Compound, Space group, Theory, Conventional cell volume [Å³], Number of formula units Z
La₂Pd₂SnP (lanthanum palladium tin phosphide), P-6m2, r2SCAN, 142.6, 1